triclinic RbKSi$_{4}$O$_{9}$ (P-1, triclinic) by r²SCAN -> total spin moment 0.00 μB/formula unit